First-principles data

Formula & Symmetry & Method & Unit cell volume (hexagonal axes) [Å³] & Number of atoms in the cell \\
\hline
CoFe$_{3}$O$_{6}$ & R3 & r2SCAN+rVV10 & 286.2 & 30 \\